Calculated properties

crystal & space group & theory & formation energy from the elements [eV/atom] \\
\hline
Pa1 Pu1 S4 Tl2 & No. 10 & r²SCAN+rVV10 & -1.42 \\